DFT results

Within r²SCAN, Ba2Pd4GaGe3 (P-4m2, #115) is found to have an interband imaginary permittivity ε″ at 3 eV of 5.4 and an interband imaginary permittivity ε″ at 5 eV of 6.7.
Within r²SCANh, ordered Mg0.8Hg0.2S (Cmc2_1, #36) is found to have a calculated electronic band gap of 3.4 eV.
Within r²SCAN, HfCuAl5 (P4/mmm, #123) is found to have a PDOS(EF) of hafnium 5d orbitals per eV per atom of Hf of 0.85, a PDOS(EF) of copper 3d orbitals per eV per atom of Cu of 0.14 and a PDOS(EF) of aluminum 3p orbitals per eV per atom of Al of 0.25.
Within r²SCAN, CdInAlTe4 (I-4, #82) (cell parameters taken from ZnInAlTe4) is found to have a lowest optical phonon frequency at Γ (imaginary shown as negative) of 50.68 cm^-1.